First-principles data

1. CuZnTe2 (R3m): r2SCAN+rVV10 modulus of rigidity (G) 16.8 GPa, Young's modulus E 45.9 GPa, Poisson coefficient 0.37, ρ_calc 6.09 g cm⁻³, K 57.7 GPa, universal elastic anisotropy (AU) 1.1
2. FeCo (R-3m), (0001) surface: r²SCAN γ_surf 2.45 J m-2
3. Fr5BrF4 (C2/m): r2SCAN+rVV10 average QTAIM charge of Fr 0.89 e, average QTAIM charge of Br -0.82 e, average QTAIM charge of F -0.90 e
4. CrCe₂Na₃S₆ (C2/m, no. 12): r²SCAN ΔHf -1.75 eV per atom
5. GaPbTlF₆ (P312, no. 149): r2SCAN shifted to the HSE06 gap direct absorption edge (α = 1 μm⁻¹) 5.90 eV, calculated absorption edge offset above Eg 0.44 eV, direct absorption edge (α = 10 μm⁻¹) 5.92 eV, absorption coefficient at 589 nm from direct transitions 0.00 per μm, maximum theoretical PV efficiency for a 0.5-micrometer-thick absorber (direct absorption only) 0.0 %
6. Pd8Sb2As (C2/m): r²SCAN Pd 4d orbital occupancy per atom 9.3, DOS-weighted average of E − EF over occupied Pd 4d states -3.08 eV, Sb 5s orbital occupancy per atom 1.5, DOS-weighted average of E − EF over occupied Sb 5s states -10.49 eV, Sb 5p orbital occupancy per atom 3.2, DOS-weighted average of E − EF over occupied Sb 5p states -4.58 eV
7. NpBaK₂Te₄ (P2/m, no. 10): r2SCAN+rVV10 electron effective mass for density of states calculations 8.6 mₑ, electron effective density of states (Nc) at 300 K 6.3e+20 per cm³, separation between the lowest conduction band and the next one of the same spin 0.00 eV, mh* 1.1 mₑ, hole DOS effective mass 1.8 mₑ, effective density of states for holes at T = 300 K 6.2e+19 per cm³
8. Mo₃Al₂C(100) on TiN(100): r2SCAN+rVV10 work of separation W_sep 3.11 J m-2, shortest interatomic distance across the interface 2.00 Å, interfacial contact potential 1.39 eV
9. HfVBi (I4/mmm): PET-OMat-S (machine-learned potential) (remark: doubtful: the cell and its end members may not have kept one structure) energy relative to the composition-weighted average of V₂Bi and Hf₂Bi in their I4/mmm forms -33.89 meV per atom
10. LaInO3 (P63cm), at 600 K: r²SCAN κ_lat (a axis) 5.5 W/mK, lattice thermal conductivity κl in the b direction 5.5 W/mK, lattice part of the thermal conductivity along c 5.9 W/mK
11. Cr₄LaN₄ (I4/m, no. 87): r²SCAN ρ × λ (worst axis) 286 ×10⁻¹⁶ Ω m²
12. Ta2NbWRu2 (Cmmm), -1.5% uniaxial strain along [001]: HSE calculated energy gap 0.00 eV
13. infinite-layer CuCaO₂, (001) facet, terminated by a half layer of CuO₂, with Ca beneath: r²SCAN change in distance of the outermost Cu atoms from the slab midplane on relaxation -0.02 Å, change in distance of the outermost O atoms from the slab midplane on relaxation -0.33 Å
14. AgRhHf₄ (P4/mmm, no. 123): r²SCAN ΔHf -0.38 eV per atom
15. Ca3IrO6 (P21/c): r2SCAN with the gap of HSE06, with independent particles optical constant k of the film at 193 nm 0.13, index of refraction of the film at 193 nm 2.15
16. beta-Ga2O3 (C2/m), Ca on Ga's site next to a vacancy of Ga: HSE (remark: Ca_Ga–v_Ga can rearrange into a lower defect) μ_spin(q = -1) 1 Bohr magnetons
17. HfCu₂Li₂Te₄ (C2/m, no. 12): r2SCAN+rVV10 Cu 3d orbital occupancy per atom 9.8, DOS-weighted average of E − EF over occupied Cu 3d states -3.02 eV, Hf 5d orbital occupancy per atom 2.9, Te 5s orbital occupancy per atom 1.8, DOS-weighted average of E − EF over occupied Te 5s states -11.81 eV, Te 5p orbital occupancy per atom 4.7
18. ZrPbTl₂S₄ (C2/c, no. 15), calculated at 300 K: r2SCAN+rVV10 lattice thermal conductivity κL 0.93 W/mK, κ_lat without phonon-isotope scattering 0.93 W/mK, lattice contribution to the thermal conductivity with 100 nm grains 0.75 W/mK, lattice thermal diffusivity (D_lat) 0.60 mm²/s, heat capacity at constant volume (Cv) 1.55 MJ/(m³ K), heat-capacity-weighted anharmonic linewidth-to-frequency ratio in percent 5.3
19. Bi₃NaO₄Cl₂ (Amm2, no. 38): rev-vdW-DF2 net magnetic moment μ 0.00 μB/atom
20. CuSrH₃ (Cmc2₁, no. 36): r²SCAN electron effective mass along [100] 0.31 mₑ, me* along b 1.2 mₑ, electron effective mass along c 1.3 mₑ
21. MoTe₂O₇ (P2₁/c, no. 14): r²SCAN electron effective mass for density of states calculations 5.9 mₑ, electron effective density of states (Nc) at 300 K 3.6e+20 per cm³, energy of the next conduction band above the lowest one 0.01 eV, mh* 5.7 mₑ, hole DOS effective mass 6.8 mₑ, effective density of states for holes at T = 300 K 4.4e+20 per cm³
22. Ag₂KAsO₄ (I4̄2m, no. 121): HSEsol (remark: without LO-TO splitting) highest-frequency Γ mode without LO–TO splitting 814 1/cm
23. ZrTi2N4 (Cmcm), electrons: r2SCAN + spin-orbit coupling (remark: The undoped crystal's own electrons and holes change the coefficient by 10 μV/K or more up to 10²⁰ per cm³ at 300 K, up to 10²¹ at 600 K and up to 10²¹ at 900 K, and the second set's often at heavier doping and lower temperature too. Those values, of which some even have their sign reversed, hang on the overlap, and on giving electrons and holes the same relaxation time. r2SCAN can close a real gap. HSE06 gives these bands no gap) S at carrier concentration 1e+18 cm⁻³ and T = 600 K 3 μV K⁻¹, S at carrier concentration 1e+19 cm⁻³ and T = 600 K 3 μV K⁻¹, S at carrier concentration 1e+20 cm⁻³ and T = 600 K 1 μV K⁻¹, S at carrier concentration 1e+21 cm⁻³ and T = 600 K -29 μV K⁻¹
24. Hf3Si2 (P4/mbm): LDA ΔHf -0.87 eV per atom